With r2SCAN+rVV10 with HSE06 band edges, we obtain for a film of TiAl (101) on ZrO2 (−111) (baddeleyite structure) an electron barrier of 1.20 eV.

Calculations on a Si channel with an a-Sr0.9Hf0.1O1.1 dielectric with r2SCAN with hybrid band edges (remark: a learned potential made the glass; this method failed its lab check) yield an electron barrier of 0.832 eV and a hole barrier of 2.399 eV.

Calculations on a NbPtSi contact on AlGaAs2 (001) with r2SCAN with HSE06 band edges (remark: this method failed its lab check) yield an electron barrier of 0.95 eV and a hole barrier of 0.79 eV.

Calculations on a TaAl3 contact on InGaAs2 (001) with r2SCAN with HSE06 band edges (remark: this method failed its lab check) yield an electron barrier of -0.03 eV and a hole barrier of 0.55 eV.

With r2SCAN+rVV10 with HSE06 band edges, we obtain for Fd-3m PrPt2(111) on P-3m1 BaMg2Sb2(0001) (remark: this method failed a lab check: a barrier's change between two metals on one substrate; 4f levels left out) an electron barrier of 0.601 eV and a hole barrier of 0.565 eV.

Calculations on 1L WSe2/WSi2 (110) with r2SCAN+rVV10 with HSE06 band edges (remark: this method failed a lab check: a barrier's change between two contacts, against spectra) yield an electron barrier of 0.636 eV and a hole barrier of 1.113 eV.

Calculations on NbAl3 on Si(111) with r2SCAN with HSE06 band edges (remark: this method failed its lab check) yield an electron barrier of 0.61 eV and a hole barrier of 0.51 eV.

Calculations on Bi-doped NiSi(100)/Si(111) interface (Bi on Si site) (1.3×10¹⁴ per cm²) with DFT-r2SCAN (remark: an idealized interface; this method failed its lab check) yield an electron barrier of 0.29 eV and a hole barrier of 0.48 eV.

Calculations on cubic AlP (100) with a cubic YbHg (100) overlayer with r2SCAN+rVV10 with HSE06 band edges (remark: this method failed a lab check: a barrier's change between two metals on one substrate) yield an electron barrier of 0.55 eV and a hole barrier of 1.72 eV.

With r2SCAN+rVV10 with HSE06 band edges, we obtain for cubic SiC2N4 (100) with a cubic BaNbO3 (100) overlayer (remark: this method failed a lab check: a barrier's change between two metals on one substrate) an electron barrier of 1.29 eV and a hole barrier of 4.27 eV.

With DFT-HSE06, we obtain for arsenic replacing silicon at the interface between NiSi2(001) and Si(001) (1.69×10¹⁴ per cm²) (remark: the Fermi level reaches a band edge; an idealized interface; the same calculation in r2SCAN failed its lab check) an electron barrier of -0.04 eV and a hole barrier of 1.19 eV.

With r2SCAN+rVV10 with HSE06 band edges, we obtain for cubic ZnSe (110) with a L12 CuAu3 (110) overlayer (remark: this method failed a lab check: a barrier's change between two metals on one substrate) an electron barrier of 1.08 eV and a hole barrier of 1.26 eV.

With r2SCAN+rVV10 with HSE06 band edges, we obtain for SiC (110) [F-43m] with a tetragonal Mn2Au (001) overlayer (remark: this method failed a lab check: a barrier's change between two metals on one substrate) an electron barrier of 0.690 eV and a hole barrier of 1.53 eV.

Calculations on delafossite CuCrO2 (1-102) with a hexagonal SrAg5 (10-10) overlayer with r2SCAN+rVV10 with HSE06 band edges (remark: this method failed a lab check: a barrier's change between two metals on one substrate) yield an electron barrier of 1.60 eV and a hole barrier of 1.66 eV.

Calculations on a Ti3Pd5 contact on GaP (110) with r2SCAN with HSE06 band edges (remark: this method failed its lab check) yield an electron barrier of 1.20 eV and a hole barrier of 1.03 eV.

Calculations on monoclinic Cu2SiS3 (010) with a fcc Pd (111) overlayer, fit 2 with r2SCAN+rVV10 with HSE06 band edges (remark: this method failed a lab check: a barrier's change between two metals on one substrate) yield an electron barrier of 1.42 eV and a hole barrier of 1.09 eV.